Compound	Symmetry	Method	Cell volume V (Z = 4) [Å³]
orthorhombic magnesium germanium nitride	Pna21, no. 33	HSE06	187.2